C<sub>4</sub>H<sub>3</sub>KN<sub>2</sub>O<sub>4</sub> (space group No. 15), (100) facet, outermost layer 4 N, subsurface OH, from the bulk band edges by r²SCAN+rVV10 -> valence band maximum below the vacuum level 6.6 eV
Rb2ZrBr6, (111) film, about 12 Å thick (on the ordered crystal's own axes) by PBEsol+SOC -> valence band maximum below the vacuum level 6.2 eV